First-principles data

Rb2Li2SiO4 [P-1] by r2SCAN → phonon entropy S_ph(50 K) 24.3 J/(mol K), phonon entropy S_ph(100 K) 65.7 J/(mol K), phonon entropy S_ph(200 K) 139.5 J/(mol K), phonon entropy S_ph(298 K) 198.9 J/(mol K), phonon entropy S_ph(600 K) 330.3 J/(mol K), phonon entropy S_ph(1000 K) 438.3 J/(mol K)
Al1 As1 Ga1 Sb1 [P3m1] by r2SCAN → entropy at 298.15 K 129.60 J/(mol K)
F9 Hg2 K3 Li1 [P-3m1] by r2SCAN → E_hull 29 meV per atom, crystal binding energy relative to isolated atoms 3.16 eV/atom, D(E_F) 0.15 per eV per atom, Sommerfeld parameter γ from the bare DOS at E_F 5.2 mJ/(mol K²), theoretical density 4.95 g/cc, formation energy with SOC -2.293 eV/atom
Br6 K4 Mn1 [R-3c] by r²SCAN+U+rVV10 → heat capacity C_v at 50 K 148 J/(mol K), heat capacity C_v at 100 K 229 J/(mol K), heat capacity C_v at 200 K 262 J/(mol K), heat capacity C_v at 298 K 268 J/(mol K), heat capacity C_v at 600 K 273 J/(mol K), heat capacity C_v at 1000 K 274 J/(mol K)
Ni1 Pt2 Sr2 [Immm] by r2SCAN → E_hull 59 meV per atom, crystal binding energy relative to isolated atoms 4.58 eV/atom, D(E_F) 0.45 per eV per atom, Sommerfeld parameter γ from the bare DOS at E_F 5.30 mJ/(mol K²), theoretical density 9.34 g/cc, formation energy with SOC -0.637 eV/atom
CsSnBi [Pnma] by r²SCAN, harmonic → band-edge frequency ratio f_upper/f_lower of the first phononic bandgap calculated with r2SCAN (1 if no gap exists) 1.4, zero-point energy E_ZP from r2SCAN phonons 12.6 meV per atom, vibrational entropy S_vib at 298 K (r2SCAN) 177.6 J/(mol K)
Tm2CdS4 [Fd-3m] by r2SCAN → phonon entropy S_ph(50 K) 30.8 J/(mol K), phonon entropy S_ph(100 K) 82.6 J/(mol K), phonon entropy S_ph(200 K) 171.5 J/(mol K), phonon entropy S_ph(298 K) 233.8 J/(mol K), phonon entropy S_ph(600 K) 350.7 J/(mol K), phonon entropy S_ph(1000 K) 438.9 J/(mol K)
Al5 Pd1 Rh4 [P4/mmm] by r2SCAN → E_hull 19 meV per atom, crystal binding energy relative to isolated atoms 5.48 eV/atom, D(E_F) 0.23 per eV per atom, Sommerfeld parameter γ from the bare DOS at E_F 5.5 mJ/(mol K²), theoretical density 8.07 g/cc
Hg1 P1 Rb2 [R-3m] by r²SCAN+rVV10, harmonic, at constant volume → harmonic vibrational heat capacity at 298 K calculated with r2SCAN 97.2 J/(mol K)
Ir1 Ni3 Zn1 [P21/c] by r2SCAN → E_hull 22 meV per atom, crystal binding energy relative to isolated atoms 4.60 eV/atom, D(E_F) 0.77 per eV per atom, Sommerfeld parameter γ from the bare DOS at E_F 9.10 mJ/(mol K²), theoretical density 12.19 g/cc, formation energy with SOC -0.094 eV/atom
Cu2 Sc5 [C2/c] by r2SCAN → E_hull 42 meV per atom, crystal binding energy relative to isolated atoms 4.12 eV/atom, D(E_F) 0.84 per eV per atom, Sommerfeld parameter γ from the bare DOS at E_F 13.79 mJ/(mol K²), theoretical density 4.04 g/cc
Sc2PdSi [Amm2] by r2SCAN → E_hull 42 meV per atom, crystal binding energy relative to isolated atoms 5.07 eV/atom, D(E_F) 0.47 per eV per atom, Sommerfeld parameter γ from the bare DOS at E_F 4.40 mJ/(mol K²), theoretical density 5.00 g/cc